Simulation summary

r2SCAN predicts that Ca2IrSi2 in P4/mbm, No. 127 has an average interband ε₂ between 800 and 2500 nm of 14.
r2SCAN gives PdCuAsO in P4/nmm, No. 129 (evaluated at temperature T = 300 K) (remark: metallic, and in good metals electrons carry most of the heat; the lattice part leaves out scattering by electrons, so may be too high) an intragranular κ_lat along the a axis (grain size 100 nm) of 5.1 W/(m K), a b-axis κ_ph within one 100 nm crystallite of 5.1 W/(m K) and an intragranular κ_lat along the c axis (grain size 100 nm) of 0.70 W/(m K).